Calculated properties

Q: What does r2SCAN+U give for Mg$_3$MoO$_6$ (R3) (no spin)?
A: The formation energy from the elements is -2.6 eV per atom.

Task: estimate the r2SCAN result for SrLaIn (Pnma).
Answer: Sr 4d partial density of states at the Fermi level per eV per Sr atom 0.061, La 5d partial density of states at the Fermi level per eV per La atom 0.13, La 4f partial density of states at the Fermi level per eV per La atom 0.013, In 5s partial density of states at the Fermi level per eV per In atom 0.002 and In 5p partial density of states at the Fermi level per eV per In atom 0.063

Q: What does r2SCAN with HSE06's shift give for amorphous As$_{29}$Sb$_{35}$S$_{36}$ (at.%) (remark: a learned potential made the glass; this method failed a lab check: Tauc gap, between like materials)?
A: The calculated E$_g$ (Tauc) is 1.030 eV.

Task: estimate the r2SCAN result for PuOs$_4$P$_{12}$ (Im-3).
Answer: average partial charge on plutonium by Bader partitioning 1.67 e, average partial charge on osmium by Bader partitioning 0.04 e and average partial charge on phosphorus by Bader partitioning -0.15 e

Task: estimate the r2SCAN result for Y$_5$Ag$_4$Ga (P4/mmm).
Answer: interband contribution to ε$_2$ at 0.5 eV 84, interband contribution to ε$_2$ at 0.75 eV 53, interband contribution to ε$_2$ at 1 eV 23, interband contribution to ε$_2$ at 1.25 eV 18, interband contribution to ε$_2$ at 1.5 eV 15 and interband contribution to ε$_2$ at 2 eV 11

Task: estimate the r2SCAN+rVV10 result for MgV2O2F8 (C2/m) (at 300 K).
Answer: lattice thermal conductivity along the b axis 3.1 W/mK

Q: What does r2SCAN give for RbBiSeTe (R3m)?
A: The density is 5.834 g/cm³, the avg. NN distance r$_{NN}$ is 3.151 angstrom, the unit cell dimension a is 4.454 angstrom, the length of lattice vector c is 24.89 angstrom and the mean bond length between the Rb site and its 6 nearest neighbours is 3.562 angstrom.

Q: What does HSE06 give for La$_4$Co$_3$O$_{10}$ (Fmm2)?
A: The calculated single-spin-channel band gap is 1.96 eV.

Q: What does r2SCAN give for SrAgAlGe$_2$ (I-4m2)?
A: The real part of the dielectric constant at a wavelength of 633 nm is 4.8 and the ε$_2$ at 633 nm is 18.

Q: What does r2SCAN give for Ba$_4$Al$_3$TiO$_4$(PO$_4$)$_4$F$_4$ (P-1)?
A: The Ti atomic magnetic moment μ(Ti) is -0.07 μ_B.

Q: What does r2SCAN+rVV10 with HSE06 band edges give for orthorhombic P$_2$O$_5$(100) covered by monoclinic CuAl(11-2) (remark: this method failed a lab check: a barrier's change between two metals on one substrate)?
A: The n-type Schottky barrier is 0.506 eV and the p-type Schottky barrier is 7.10 eV.

Task: estimate the r2SCAN result for Mg$_2$Zn$_{22}$S$_{23}$ (Pm).
Answer: K$_0$ 72 GPa

Task: estimate the r2SCAN result for Zn$_8$TeSe$_7$ (F-43m).
Answer: clamped-ion dielectric permittivity ε(∞) 6.63, ε$_0$ − ε$_∞$ 3.10, refractive index n 2.57, optical birefringence 0.000, sub-bandgap reflectance 0.194 and optical polarizability 58.4 Å³ per formula unit

Task: estimate the PBEsol result for Ti$_3$Ir$_2$CoInGaAl (Pm).
Answer: average bond length from Ga to its 12 closest atoms 2.748 angstrom and average bond length from In to its 12 closest atoms 2.864 angstrom

Task: estimate the PET-OMat-S (machine-learned potential) result for ZnHfO$_3$ (R-3) (on the lattice of ZnTiO3).
Answer: K$_0$ 242 GPa

Task: estimate the r2SCAN+rVV10 result for amorphous Hf$_{0.62}$Y$_{0.38}$O$_{0.886}$N$_{0.616}$ (remark: a learned potential made the glass).
Answer: 300 K min. thermal conductivity (Cahill-Pohl) 0.84 W/mK, high-temperature k$_{min}$ from the Cahill model 0.92 W/mK, longitudinal sound velocity 4.74 km s⁻¹ and transverse sound speed c$_T$ 2.45 km s⁻¹

Q: What does CHGNet 0.3.0 (machine-learned potential) give for Pt5Cu7 (Cm) (+1.5% biaxial strain in the (001) plane)?
A: The strain energy per atom is 2.032 meV per atom and the mean in-plane stress σ$_∥$ (positive = tensile) is 1.459 GPa.

Q: What does r2SCAN+rVV10 give for NaGaPo$_2$ (I4/mcm)?
A: The interband contribution to ε$_2$ at 3 eV is 12 and the interband contribution to ε$_2$ at 5 eV is 10.

Q: What does r2SCAN+rVV10 with HSE06 band edges give for F-43m AlP(110) on Pmc21 AlGaN2(100) [wurtzite (11-20)]?
A: The hole barrier from AlP into AlGaN$_2$ is 1.07 eV and the electron barrier from AlGaN$_2$ into AlP is -1.06 eV.

Task: estimate the r2SCAN result for WMo4Si3 (I4/mcm).
Answer: unscreened Drude ħω_p 3.41 eV, minimum unscreened plasma energy over polarizations 3.17 eV, energy of the lowest-lying plasmon 22.32 eV, percentage of solar radiation absorbed by an opaque slab 39 %, VLT (10 nm film) 21 % and width of the photon-energy range with hyperbolic dispersion 0.00 eV

Q: What does r2SCAN give for Mg$_2$PtO$_4$ (Imma)?
A: The minimum direct band gap in r2SCAN (starting point of the model) is 1.60 eV.

Task: estimate the r2SCAN+rVV10 result for BTe (R-3m).
Answer: m$_e$* in the ab plane 0.23 m₀ and electron effective mass along [001] 0.91 m₀

Q: What does r2SCAN give for the (111) facet of stannite-type Cu$_2$ZnGeSe$_4$?
A: The surface energy per unit area is 0.5 J/m^2.

Task: estimate the r2SCAN+rVV10 result for the (0001) facet of WMo$_2$Se$_6$ (P-6m2) (Se termination above Mo, Se and Se).
Answer: cleavage energy E$_{cl}$ 16.1 meV/Å^2 and tensile surface stress τ averaged over in-plane directions 0.0 N/m